HfPbO4 [Pmmm, no. 47], using the HfSnO4 cell parameters by DSH => calculated E_g (direct) 3.542 eV
Pb4SnSe5 [C2/m, no. 12], (100) face, d_slab = 12.4 Å by HSE06 => calculated E_gap 1.20 eV
rhombohedral ScF3 [R-3c, no. 167], neutral F-site vacancy (VF), supercell size: 32 atoms, chemical potential limit: F-rich by PBEsol => E_form 6.65 eV
Ga3Al2 [Fdd2, no. 43] by r²SCAN => Drude plasma energy ħΩ_p 9.22 eV, square root of the mean-square Fermi velocity 12.6 ×10⁵ m/s, resistivity–mean free path product (ρλ) 7.68 ×10⁻¹⁶ Ω m², ω_p,min 9.06 eV, max. plasma freq. 9.53 eV, resistivity–mean free path product along the best axis 7.44 ×10⁻¹⁶ Ω m²
Ti4ZrS5Se5 [P3m1, no. 156], using the Hf4ZrS5Se5 cell parameters by HISS => calculated E_g (direct) 0.746 eV
CdLi5 [P-62m, no. 189] by vdW-DF2 (remark: doubtful: it includes the strain energy of another functional's geometry) => ΔH_f -0.16 eV/atom
Ti2AgCuAl2 [P-6m2, no. 187] by PBEsol => bulk modulus B_0 127 GPa
Au3NbTe2Se2 [Cmm2, no. 35] by r²SCAN+rVV10 => principal component of the electric field gradient at the niobium site 2.06 ×10²¹ V/m², asymmetry parameter of the electric field gradient at Nb 0.53, Nb quadrupolar coupling magnitude 15.9 MHz, highest zero-field quadrupole resonance frequency of the Nb nuclei 2.59 MHz, principal component of the electric field gradient at the tellurium site -10.3 ×10²¹ V/m², asymmetry parameter of the electric field gradient at Te 0.03
Ni2Cu2Al [I4/mmm, no. 139], under biaxial strain of +2% in the (001) plane, other dimensions fixed by EAM (force field) => lowest optical phonon frequency at Γ (imaginary shown as negative) 123.3 cm-1
La2CeAu2Zn2Si4 [Immm] by r²SCAN => shortest Si–Si distance 2.37 Å, Au–Si nearest-neighbor distance 2.46 Å, Zn–Si nearest-neighbor distance 2.55 Å, Ce–Au nearest-neighbor distance 3.21 Å, La–Si nearest-neighbor distance 3.24 Å
K3PaTe4 [Cmmm, no. 65] by r²SCAN+rVV10 => hull distance 32 meV per atom, E_coh per atom 3.66 eV/atom, density ρ 4.65 g/cc, formation energy per atom including spin-orbit coupling -1.213 eV/atom
Y5Rh2Sb [I4/mcm, no. 140] by r²SCAN => DOS at E_F 0.87 per eV per atom